r2SCAN meta-GGA run on KAlF4 (P4/mbm) finished: conventional cell volume (12 atoms) = 155.5 Å³, volume per atom = 12.96 Å³
r2SCAN meta-GGA run on γ-ZrH (P42/mmc) finished: conventional cell volume = 52.44 Å³, number of formula units Z = 2
DFT (PBEsol) run on cubic K2AgInCl6 (Fm-3m) finished: conventional cell volume = 1081 Å³, number of formula units Z = 4
r2SCAN meta-GGA run on MgCd2P2 (P-3m1) finished: conventional cell volume (5 atoms) = 102.9 Å³, volume per atom = 20.58 Å³
vdW-DF2 run on tetragonal BaInGa3 (I-4m2) finished: conventional cell volume = 293.3 Å³, number of formula units Z = 2, volume per atom = 29.33 Å³
r2SCAN meta-GGA run on orthorhombic LiGaTeCl2 (Pmn21) finished: conventional cell volume (10 atoms) = 272.6 Å³, volume per atom = 27.26 Å³
r2SCAN meta-GGA run on orthorhombic Rb2ZrH6 (Ama2) finished: conventional cell volume = 525.6 Å³, number of formula units Z = 4
HSE06 hybrid DFT run on Ba4CuAu3 (P-6m2) finished: conventional cell volume = 326.3 Å³, number of formula units Z = 1
DFT (PBEsol) run on rhombohedral YScN2 (R-3m) finished: conventional cell volume (hexagonal axes) = 152.7 Å³, number of formula units Z = 3
r2SCAN meta-GGA run on orthorhombic TbNi2Al5 (Immm) finished: conventional cell volume = 258.2 Å³, number of atoms in the cell = 16, volume per atom = 16.14 Å³
DFT (PBEsol) run on rhombohedral Sr2BN2Cl (R-3m) finished: conventional cell volume (hexagonal axes, Z = 3) = 364.4 Å³
DFT (PBE) run on orthorhombic NbMoB (Fmmm) finished: conventional cell volume = 311.3 Å³, number of atoms in the cell = 24